Simulation summary

Within HSE06 hybrid DFT, Ag1 Ru1 Sc1 Y1 (P4mm, no. 99) is found to have a cell volume (Z = 1) of 80.67 Å³.

Mo1 O6 Te1 Zn1 (P2_12_12, no. 18) was studied in PET-MAD-S 1.6+D3(BJ) (machine-learned potential), where its unit cell volume (18 atoms) equals 231.8 Å³.